Simulation summary

Calculations on AgMgBa (P-62m, hexagonal) with r2SCAN yield an ε2^inter(0.5 eV) of 88, an ε2^inter(0.75 eV) of 48, an ε2^inter(1 eV) of 28, an ε2^inter(1.25 eV) of 14, an ε2^inter(1.5 eV) of 17 and an ε2^inter(2 eV) of 11.
Calculations on Ni2PtGa (P4/mmm) with r2SCAN yield an ε2^inter(0.5 eV) of 31, an ε2^inter(0.75 eV) of 60, an ε2^inter(1 eV) of 52, an ε2^inter(1.25 eV) of 46, an ε2^inter(1.5 eV) of 43 and an ε2^inter(2 eV) of 30.
With r2SCAN, we obtain for Sc4Y3S8 (C2/m, monoclinic) an ε2^inter(3 eV) of 0.88 and an ε2^inter(5 eV) of 5.4.
Calculations on CuY6Te5 (C2/m, monoclinic) with r2SCAN+rVV10 yield an ε2^inter(3 eV) of 6.1 and an ε2^inter(5 eV) of 8.7.
Calculations on ordered W0.25Mo0.75Cr (Pmmm, orthorhombic) with r2SCAN yield an ε2^inter(0.5 eV) of 18, an ε2^inter(0.75 eV) of 24, an ε2^inter(1 eV) of 25, an ε2^inter(1.25 eV) of 45, an ε2^inter(1.5 eV) of 44 and an ε2^inter(2 eV) of 34.
With r2SCAN, we obtain for Al5CuW2 (P4/mmm, tetragonal) an ε2^inter(3 eV) of 26 and an ε2^inter(5 eV) of 18.
With r2SCAN+rVV10, we obtain for La2N (R-3m, rhombohedral) an ε2^inter(3 eV) of 3.6 and an ε2^inter(5 eV) of 6.3.
Calculations on Au2Pd8Y (C2/m, monoclinic) with r2SCAN yield an ε2^inter(0.5 eV) of 67, an ε2^inter(0.75 eV) of 53, an ε2^inter(1 eV) of 43, an ε2^inter(1.25 eV) of 34, an ε2^inter(1.5 eV) of 29 and an ε2^inter(2 eV) of 21.
Calculations on SrGaSn2 (C2/c) with r2SCAN yield an ε2^inter(3 eV) of 14 and an ε2^inter(5 eV) of 5.3.
With r2SCAN, we obtain for Ni3Mn (P6_3/mmc, hexagonal) an ε2^inter(3 eV) of 18 and an ε2^inter(5 eV) of 7.1.
Calculations on AuPd2Hf2 (Cmcm, orthorhombic) with r2SCAN yield an ε2^inter(0.5 eV) of 63, an ε2^inter(0.75 eV) of 49, an ε2^inter(1 eV) of 23, an ε2^inter(1.25 eV) of 15, an ε2^inter(1.5 eV) of 14 and an ε2^inter(2 eV) of 10.
With r2SCAN, we obtain for Ca2Pt8P (Amm2) an ε2^inter(3 eV) of 13 and an ε2^inter(5 eV) of 5.7.
With r2SCAN, we obtain for Y3MgAl2 (P-3m1) an ε2^inter(3 eV) of 14 and an ε2^inter(5 eV) of 4.1.
With r2SCAN+rVV10, we obtain for PdNiTe6 (R-3, rhombohedral) an ε2^inter(0.5 eV) of 98, an ε2^inter(0.75 eV) of 91, an ε2^inter(1 eV) of 77, an ε2^inter(1.25 eV) of 50, an ε2^inter(1.5 eV) of 36 and an ε2^inter(2 eV) of 27.
With r2SCAN+rVV10, we obtain for ScLa3Sb5 (P6_3/mcm, hexagonal) an ε2^inter(0.5 eV) of 25, an ε2^inter(0.75 eV) of 13, an ε2^inter(1 eV) of 7.2, an ε2^inter(1.25 eV) of 8.6, an ε2^inter(1.5 eV) of 14 and an ε2^inter(2 eV) of 17.
Calculations on Cr2V3 (I4/mmm, tetragonal) with r2SCAN yield an ε2^inter(0.5 eV) of 33, an ε2^inter(0.75 eV) of 15, an ε2^inter(1 eV) of 15, an ε2^inter(1.25 eV) of 19, an ε2^inter(1.5 eV) of 27 and an ε2^inter(2 eV) of 29.
With r2SCAN, we obtain for In4Au2Ca (Cmmm, orthorhombic) an ε2^inter(0.5 eV) of 50, an ε2^inter(0.75 eV) of 52, an ε2^inter(1 eV) of 58, an ε2^inter(1.25 eV) of 52, an ε2^inter(1.5 eV) of 48 and an ε2^inter(2 eV) of 23.
With r2SCAN+rVV10, we obtain for LaY6Te8 (Fm-3m) an ε2^inter(3 eV) of 4.5 and an ε2^inter(5 eV) of 9.2.
With r2SCAN, we obtain for Ti5Zn2C3 (R-3m) an ε2^inter(0.5 eV) of 51, an ε2^inter(0.75 eV) of 50, an ε2^inter(1 eV) of 28, an ε2^inter(1.25 eV) of 22, an ε2^inter(1.5 eV) of 16 and an ε2^inter(2 eV) of 12.
Calculations on Ga2Au2Mg3 (Cmmm, orthorhombic) with r2SCAN yield an ε2^inter(3 eV) of 9.3 and an ε2^inter(5 eV) of 2.7.
With r2SCAN, we obtain for Ni7Sc3B2 (R-3m, rhombohedral) an ε2^inter(3 eV) of 12 and an ε2^inter(5 eV) of 7.2.
Calculations on antiperovskite RhFe3N with r2SCAN yield an ε2^inter(3 eV) of 15 and an ε2^inter(5 eV) of 7.9.
With r2SCAN, we obtain for Y3Mg3RhAu2 (P-62m) an ε2^inter(0.5 eV) of 85, an ε2^inter(0.75 eV) of 65, an ε2^inter(1 eV) of 38, an ε2^inter(1.25 eV) of 19, an ε2^inter(1.5 eV) of 15 and an ε2^inter(2 eV) of 16.
With r2SCAN, we obtain for RuScP (P-62m, hexagonal) an ε2^inter(3 eV) of 19 and an ε2^inter(5 eV) of 9.3.
With r2SCAN, we obtain for In2AuCa3 (P4/mmm, tetragonal) an ε2^inter(0.5 eV) of 50, an ε2^inter(0.75 eV) of 31, an ε2^inter(1 eV) of 15, an ε2^inter(1.25 eV) of 11, an ε2^inter(1.5 eV) of 12 and an ε2^inter(2 eV) of 6.7.
Calculations on W4LaO12 (Im-3m, cubic) with r2SCAN+U yield an ε2^inter(3 eV) of 0.20 and an ε2^inter(5 eV) of 6.1.
Calculations on LaIrAl4 (Pmma) with r2SCAN yield an ε2^inter(3 eV) of 17 and an ε2^inter(5 eV) of 10.
With r2SCAN+U, we obtain for NiRhO2 (Pmmm) an ε2^inter(3 eV) of 9.0 and an ε2^inter(5 eV) of 2.8.
With r2SCAN+rVV10, we obtain for Y4Bi2AsP (P2/m) an ε2^inter(0.5 eV) of 4.1, an ε2^inter(0.75 eV) of 9.6, an ε2^inter(1 eV) of 10, an ε2^inter(1.25 eV) of 13, an ε2^inter(1.5 eV) of 12 and an ε2^inter(2 eV) of 9.1.
Calculations on ZrH2Cl3 (P6_3/mmc, hexagonal) with r2SCAN+rVV10 yield an ε2^inter(0.5 eV) of 0.57, an ε2^inter(0.75 eV) of 0.20, an ε2^inter(1 eV) of 0.11, an ε2^inter(1.25 eV) of 0.08, an ε2^inter(1.5 eV) of 0.07 and an ε2^inter(2 eV) of 0.06.
Calculations on Fe2NbHf (Fm-3m, cubic) with r2SCAN yield an ε2^inter(0.5 eV) of 70, an ε2^inter(0.75 eV) of 46, an ε2^inter(1 eV) of 31, an ε2^inter(1.25 eV) of 29, an ε2^inter(1.5 eV) of 27 and an ε2^inter(2 eV) of 29.
Calculations on BaCaMgGa (F-43m) with r2SCAN yield an ε2^inter(0.5 eV) of 43, an ε2^inter(0.75 eV) of 29, an ε2^inter(1 eV) of 26, an ε2^inter(1.25 eV) of 23, an ε2^inter(1.5 eV) of 22 and an ε2^inter(2 eV) of 18.